Computed values

Within DFT-PBEsol, Ba2FeCu3Ga10 (Cm, #8) is found to have a cell volume (32 atoms) of 580.4 Å³.

Within HSEsol, ZrIrSn (P-62c, #190) is found to have a cell volume (Z = 6) of 334.4 Å³.

Within DFT-HSE06, palladium(II) chloride (Pnnm, #58) is found to have a conventional cell volume (6 atoms) of 190.9 Å³.

Within r2SCAN+rVV10, Cd(OH)2·H2O (P21/m, #11) is found to have a unit cell volume of 139.4 Å³ and a number of atoms in the cell of 16.

Lu4S4TeSe (C2/m, #12) was studied in DFT-PBEsol, where its conventional cell volume (20 atoms) equals 520.3 Å³ and its volume per atom equals 26.01 Å³.

ZnAlBO4 (I-4, #82) was studied in OFR2, where its conventional cell volume equals 142.2 Å³ and its number of atoms in the cell equals 14.

Pt2Au (P-3m1) was studied in SevenNet-l3i5 (machine-learned potential), where its conventional cell volume equals 49.68 Å³ and its number of atoms in the cell equals 3.

Within DFT-r2SCAN, ZrTaRu2Si2 (Pm, #6) is found to have a unit cell volume of 273.6 Å³ and a number of formula units Z of 3.

Within DFT-PBEsol, Cs2NiCl5 (P4/mmm, #123) is found to have a unit cell volume of 247.4 Å³ and a number of formula units Z of 1.

ZrAl3-type MnPd3 was studied in DFT-PBE, where its volume of the unit cell equals 242.3 Å³, its number of formula units Z equals 4 and its volume per atom equals 15.14 Å³.

Within DFT-HSE06, scandium monosulfide (P-6m2, #187) is found to have a cell volume V of 35.80 Å³, a number of atoms in the cell of 2 and a volume per atom of 17.90 Å³.

Within DFT-PBEsol, Sr2RuNiSi2 (P-4m2) is found to have a cell volume of 137.3 Å³ and a number of formula units Z of 1.

Within DFT-r2SCAN, AgAuIn2Te4 (I-42m, #121) is found to have a unit cell volume of 538.4 Å³, a number of atoms in the cell of 16 and a volume per atom of 33.65 Å³.

LiLuSTe (P3m1, #156) was studied in HISS, where its conventional cell volume equals 102.3 Å³ and its number of formula units Z equals 1.

zinc metaborate (C2/c, #15) was studied in DFT-HSE06, where its unit-cell volume (28 atoms) equals 231.1 Å³.

Within DFT-HSE06, CuPtSbS3 (P212121) is found to have a unit cell volume (24 atoms) of 486.5 Å³ and a volume per atom of 20.27 Å³.